crystal & symmetry & system & method & remark & result \\
\hline
2-manganese tetraphosphide & - & holes & r2SCAN with spin–orbit coupling & The undoped crystal's own electrons and holes change the coefficient by 10 μV/K or more up to 10¹⁸ per cm³ at 600 K and up to 10²⁰ at 900 K, and the second set's often at heavier doping and lower temperature too. Those values, of which some even have their sign reversed, hang on the gap, and on giving electrons and holes the same relaxation time. r2SCAN usually makes a gap too narrow. HSE06 gives these bands a gap of 1.52 eV & maximum PF/τ at 300 K 17 ×10¹⁰ W/(m K² s); maximum PF/τ at 600 K 44 ×10¹⁰ W/(m K² s); maximum PF/τ at 900 K 65 ×10¹⁰ W/(m K² s) \\
Ti$_2$NbZn$_6$ & #191 & - & r²SCAN & - & paramagnetic Curie–Weiss temperature 87 K \\
Rb$_2$NbI$_2$Cl$_4$ & #69 & - & r2SCAN+rVV10 shifted to the HSE06 gap & - & long-wavelength limit of the optical refractive index n$_∞$ 1.94; ε$_∞$ 3.78; index of refraction n for 589 nm light 2.03; birefringence in the long-wavelength limit 0.157; birefringence Δn at 589 nm 0.203; photon energy hν at the 1 per micron onset of direct absorption 1.86 eV \\
double perovskite BaPrMn$_2$O$_6$ & - & - & HSE06 & 4f levels left out & theoretical band gap in one spin channel 3.88 eV \\